DFT results

[vdW-DF] HfTiVSi6 [Cm]: volume of the unit cell (Z = 2) = 273.4 Å³